DFT results

compound & space group & system & functional & result \\
\hline
Ti$_2$NbAlC & P4/mmm, tetragonal & - & r²SCAN & quadrupole coupling size (Nb) 169 MHz; highest NQR line (Nb) 28.2 MHz; field gradient Vzz (Al) 0.67 ×10²¹ V/m²; field gradient's asymmetry (Al) 0.00; quadrupole coupling size (Al) 2.38 MHz; highest NQR line (Al) 0.714 MHz \\
RbLiSe & P4/nmm, tetragonal & +2.4% uniaxial strain along [100] & r2SCAN+D3(BJ) & calculated band gap 3.0 eV \\
Zn$_3$BiClI$_2$ & Pm, monoclinic & - & HSE & energy of formation -0.6 eV/atom \\
Sr3(BO3)P & P63/mmc & O vacancy, in the growth that favours it most & r2SCAN with HSE06 band edges & formation energy with Fermi level in mid gap 1.29 eV \\
NdPdSn & Pnma, orthorhombic & - & r²SCAN & nearest neighbours (Pd–Sn) 2.72 Å; nearest neighbours (Nd–Pd) 3.16 Å \\
Ba$_2$LaNbO$_6$ & I4/m, tetragonal & - & r2SCAN shifted to the HSE06 gap & refractive index at 589 nm (across c) 2.10; refractive index at 589 nm (along c) 2.12 \\
Zr$_3$RuZn$_2$ & P$\bar{3}$m1, trigonal & - & r²SCAN & energy of formation -0.4 eV/atom \\
ordered Mg$_{0.2}$Cd$_{0.8}$Te & I$\bar{4}$m2, tetragonal & native tellurium interstitial, in the growth that favours it most & r2SCAN+rVV10 with HSE06 band edges & formation energy with Fermi level in mid gap 1.93 eV \\